Computed values

Formula  Symmetry  Case  Method  Lattice thermal conductivity (a) [W/(m K)]  Lattice thermal conductivity (b) [W/(m K)]  Lattice thermal conductivity (c) [W/(m K)]
CuInGeSe4  #82  at a temperature of 300 K  r2SCAN+rVV10  4.0  4.0  6.1